First-principles data

SOGGA11 run on monoclinic In8Te3Se3S2 (space group Pm), Zn incorporated on the In sublattice (site 7 of 8), 1 in 16 (remark: doubtful: it includes the strain energy of another functional's geometry) finished: ΔE_sub = 1.14 eV
r2SCAN+rVV10 run on K2CdSbH (space group P21/m) finished: E_hull = 2 meV per atom, cohesive energy E_c = 2.10 eV/atom, density = 3.70 g cm⁻³, heat of formation with spin-orbit effects included = -0.436 eV/atom